Simulation summary

GaAl2As3 [Cc] / HSE06 / calculated band-gap energy 2.09 eV
CaCu6Sn2 [P4/mmm] / r2SCAN (remark: metallic, and in good metals electrons carry most of the heat) / bulk-to-shear modulus ratio 2.68 / v_l 4.22 km/s / transverse sound velocity 2.11 km/s / average elastic wave velocity v_m 2.36 km/s / Debye temperature T_D 274 K / κ_ph,min 0.71 W/m·K
Sr2AgSi [R3m] / r2SCAN+rVV10 / magnetization M 0.17 μB per atom
Cu2(PO4)(OH) [P21/c], at 300 K / r2SCAN / lattice thermal conductivity κ_L 1.2 W/m·K / κ_L (isotopically pure) 1.2 W/m·K / lattice thermal conductivity of a polycrystal with 100 nm grains 1.1 W/m·K / thermal diffusivity due to phonons 0.49 mm²/s / C_V 2.44 MJ/(m³ K)